Simulation summary

- Pt2VNb in Cmmm: r2SCAN energy above hull 47 meV/atom, cohesive energy 6.26 eV/atom, states at Fermi level 0.61 per eV per atom, unenhanced Sommerfeld coefficient 5.80 mJ/(mol K²), density 14.45 g/cm³, formation energy with spin-orbit coupling -0.642 eV/atom